Computed values

According to r²SCAN, Sc4PtGaO (Cmcm) has an energy above the convex hull of 91 meV per atom, a cohesive energy per atom of 5.43 eV atom⁻¹, a density of states at the Fermi level of 0.59 per eV per atom, a Sommerfeld constant without mass enhancement of 9.73 mJ/(mol K²), a density of 6.04 g/cm3 and an energy of formation including the spin-orbit interaction of -1.506 eV atom⁻¹. According to r²SCAN, In3NP2 (Imm2) has a min. optical phonon freq. at Γ (imag. as negative) of 70.52 1/cm, an isotropically averaged linear thermal expansion coefficient (TEC) at 300 K of 4.873 10⁻⁶/K, a mean Gruneisen parameter ⟨γ⟩ (300 K) of 0.742, a C_p at 300 K of 130.92 J/(mol K) and an entropy at 298.15 K of 173.94 J/(mol K). According to PBEsol+DMFT, a (110)-oriented surface of Sc3RhGa2 (P4/mmm) (7.0 Å thick layer) has a linear specific heat coefficient γ of 15.156 mJ/(mol K²). According to PBEsol+DMFT, HfMn2As2 (I4/mmm) (at the lattice parameters of HfMn2P2) has a linear specific heat coefficient γ of 10.645 mJ/(mol K²).